Computed values

formula, symmetry, functional, result
NiPt, P-1, r2SCAN meta-GGA, elastic constant (C45) 1.5 GPa; elastic constant (C46) 19.4 GPa; elastic constant (C56) -1.3 GPa
Ba2Cu2ThS5, C2/m, r2SCAN meta-GGA, elastic constant (C46) 5.0 GPa